LaZn₂Sn₂ (I4/mmm, #139); r²SCAN; 450 nm reflectance: 59 %; 550 nm reflectance: 62 %; 633 nm reflectance: 64 %; 650 nm reflectance: 64 %
RhPt₃Al (Cmcm, #63); r²SCAN; 450 nm reflectance: 62 %; 550 nm reflectance: 65 %; 633 nm reflectance: 66 %; 650 nm reflectance: 65 %
V₅Mo₂Rh (I4/mmm, #139); r²SCAN; 450 nm reflectance: 56 %; 550 nm reflectance: 58 %; 633 nm reflectance: 64 %; 650 nm reflectance: 64 %
La₂Pt₄AuSb₃ (P-4m2, #115); r²SCAN; 450 nm reflectance: 46 %; 550 nm reflectance: 49 %; 633 nm reflectance: 50 %; 650 nm reflectance: 50 %
Mn3Zn5 (Cmmm); r²SCAN; 450 nm reflectance: 56 %; 550 nm reflectance: 56 %; 633 nm reflectance: 62 %; 650 nm reflectance: 62 %
VRhIr (Cmcm, #63); r²SCAN; 450 nm reflectance: 69 %; 550 nm reflectance: 71 %; 633 nm reflectance: 69 %; 650 nm reflectance: 68 %
SrRhPdSn₂ (P4/nmm, #129); r²SCAN; 450 nm reflectance: 39 %; 550 nm reflectance: 61 %; 633 nm reflectance: 61 %; 650 nm reflectance: 62 %
CaLa₂CoSn (P4/mmm, #123); r²SCAN; 450 nm reflectance: 48 %; 550 nm reflectance: 44 %; 633 nm reflectance: 48 %; 650 nm reflectance: 49 %
WNiP₈ (P-31c, #163); r²SCAN; 450 nm reflectance: 47 %; 550 nm reflectance: 51 %; 633 nm reflectance: 52 %; 650 nm reflectance: 53 %
Ti₄TaMn₅ (P4/mmm, #123); r²SCAN; 450 nm reflectance: 53 %; 550 nm reflectance: 50 %; 633 nm reflectance: 49 %; 650 nm reflectance: 48 %
La2Sn5 (Cmmm); r²SCAN; 450 nm reflectance: 62 %; 550 nm reflectance: 61 %; 633 nm reflectance: 66 %; 650 nm reflectance: 66 %
Ag₂Sn₂Bi (P4/mbm, #127); r²SCAN; 450 nm reflectance: 76 %; 550 nm reflectance: 79 %; 633 nm reflectance: 79 %; 650 nm reflectance: 80 %
Ca₂AuIn₇ (P-4m2, #115); r²SCAN; 450 nm reflectance: 69 %; 550 nm reflectance: 65 %; 633 nm reflectance: 63 %; 650 nm reflectance: 63 %
AgAu₃ (P6₃/mmc, #194); r²SCAN; 450 nm reflectance: 49 %; 550 nm reflectance: 64 %; 633 nm reflectance: 87 %; 650 nm reflectance: 89 %
Sr2Pt2In3Sn (Cm); r²SCAN; 450 nm reflectance: 53 %; 550 nm reflectance: 49 %; 633 nm reflectance: 49 %; 650 nm reflectance: 50 %
MgPt (Pm-3m, #221); r²SCAN; 450 nm reflectance: 66 %; 550 nm reflectance: 66 %; 633 nm reflectance: 68 %; 650 nm reflectance: 69 %
AgAu3InGa (P21/m); r²SCAN; 450 nm reflectance: 70 %; 550 nm reflectance: 74 %; 633 nm reflectance: 77 %; 650 nm reflectance: 78 %
La₃Pd₂Al₉ (Immm, #71); r²SCAN; 450 nm reflectance: 57 %; 550 nm reflectance: 58 %; 633 nm reflectance: 61 %; 650 nm reflectance: 61 %
Ca₂Pd₅Zn₂Sb (P4/mbm, #127); r²SCAN; 450 nm reflectance: 55 %; 550 nm reflectance: 53 %; 633 nm reflectance: 61 %; 650 nm reflectance: 62 %
Sc₆IrZn₅ (Cmmm, #65); r²SCAN; 450 nm reflectance: 43 %; 550 nm reflectance: 48 %; 633 nm reflectance: 50 %; 650 nm reflectance: 50 %
YRu₂Ga₃ (Cmcm, #63); r²SCAN; 450 nm reflectance: 42 %; 550 nm reflectance: 51 %; 633 nm reflectance: 57 %; 650 nm reflectance: 58 %
Ti₂PtAu (P4/mmm, #123); r²SCAN; 450 nm reflectance: 48 %; 550 nm reflectance: 50 %; 633 nm reflectance: 56 %; 650 nm reflectance: 57 %
AgZn2 (Cm); r²SCAN; 450 nm reflectance: 71 %; 550 nm reflectance: 65 %; 633 nm reflectance: 62 %; 650 nm reflectance: 63 %
Ni3Cu (Cmmm); r²SCAN; 450 nm reflectance: 61 %; 550 nm reflectance: 65 %; 633 nm reflectance: 68 %; 650 nm reflectance: 69 %